{"compound": "dysprosium manganite", "space_group": "No. 62", "method": "r²SCAN+U", "specific heat at constant volume at 298 K [J g⁻¹ K⁻¹]": 0.369}